Ti3CN2 (Cm)
functional: DFT-PBEsol
unit-cell volume: 118.2 Å³
number of atoms in the cell: 12

CdHg2Zn2S5 (R3m)
functional: DFT-r2SCAN
volume of the unit cell (hexagonal axes): 695.8 Å³
number of formula units Z: 3
volume per atom: 23.19 Å³

Pd4AuIn (P-1)
functional: SG4
volume of the unit cell: 93.82 Å³
number of formula units Z: 1

HfZrN2 (P-6m2)
functional: LAK
unit cell volume: 48.38 Å³
number of formula units Z: 1